Calculated properties

r²SCAN gives rhombohedral ZrNiSi₄ [R3̄m] a minimum optical phonon frequency ω_min at the Γ point (imaginary modes negative) of 126.8 cm^-1, a linear CTE α_avg (300 K) of 8.521 ppm/°C, an α⊥c(300 K) of 7.951 ppm/°C, a linear thermal expansion coefficient parallel to the c axis at 300 K of 9.659 ppm/°C, an overall Grueneisen parameter (T = 300 K) of 1.546 and a heat capacity Cp at 300 K of 131.04 J/(mol K).
GGA-PBEsol predicts that Ga2BAs3 [P3m1] has a minimum optical phonon frequency ω_min at the Γ point (imaginary modes negative) of 56.18 cm^-1, a linear CTE α_avg (300 K) of 5.998 ppm/°C, an α⊥c(300 K) of 6.651 ppm/°C, a linear thermal expansion coefficient parallel to the c axis at 300 K of 4.691 ppm/°C, an overall Grueneisen parameter (T = 300 K) of 0.792 and a heat capacity Cp at 300 K of 132.42 J/(mol K).
r²SCAN predicts that orthorhombic GaAl₅P₃Bi₃ [Pmm2] has a minimum optical phonon frequency ω_min at the Γ point (imaginary modes negative) of 29.94 cm^-1, a linear CTE α_avg (300 K) of 4.206 ppm/°C, an overall Grueneisen parameter (T = 300 K) of 0.554, a heat capacity Cp at 300 K of 267.1 J/(mol K) and an entropy at 298.15 K of 367.2 J/(mol K).
r²SCAN predicts that InGaAl3As5 [Imm2] has a minimum optical phonon frequency ω_min at the Γ point (imaginary modes negative) of 48.28 cm^-1, a linear CTE α_avg (300 K) of 4.455 ppm/°C, an overall Grueneisen parameter (T = 300 K) of 0.610, a heat capacity Cp at 300 K of 226.3 J/(mol K) and an entropy at 298.15 K of 307.0 J/(mol K).
r²SCAN predicts that tetragonal Zr₂Sn [I4/mmm] has a minimum optical phonon frequency ω_min at the Γ point (imaginary modes negative) of 153.5 cm^-1, a linear CTE α_avg (300 K) of 8.211 ppm/°C, an α⊥c(300 K) of 7.130 ppm/°C, a linear thermal expansion coefficient parallel to the c axis at 300 K of 10.38 ppm/°C, an overall Grueneisen parameter (T = 300 K) of 1.504 and a heat capacity Cp at 300 K of 73.74 J/(mol K).
PET-OMAD-S (machine-learned potential) gives SrMgSi [Pnma] a minimum optical phonon frequency ω_min at the Γ point (imaginary modes negative) of 85.43 cm^-1, a linear CTE α_avg (300 K) of 17.89 ppm/°C, an overall Grueneisen parameter (T = 300 K) of 1.452, a heat capacity Cp at 300 K of 71.76 J/(mol K) and an entropy at 298.15 K of 96.72 J/(mol K).
r²SCAN gives tetragonal NbNi₂Si₂ [I4/mmm] a minimum optical phonon frequency ω_min at the Γ point (imaginary modes negative) of 158.2 cm^-1, a linear CTE α_avg (300 K) of 8.135 ppm/°C, an overall Grueneisen parameter (T = 300 K) of 1.794, a heat capacity Cp at 300 K of 110.20 J/(mol K) and an entropy at 298.15 K of 121.60 J/(mol K).
PET-OMAD-S (machine-learned potential) gives rocksaline MgMoN₂ a minimum optical phonon frequency ω_min at the Γ point (imaginary modes negative) of 123.4 cm^-1, a linear CTE α_avg (300 K) of 5.742 ppm/°C, an α⊥c(300 K) of 4.404 ppm/°C, a linear thermal expansion coefficient parallel to the c axis at 300 K of 8.416 ppm/°C, an overall Grueneisen parameter (T = 300 K) of 1.489 and a heat capacity Cp at 300 K of 67.44 J/(mol K).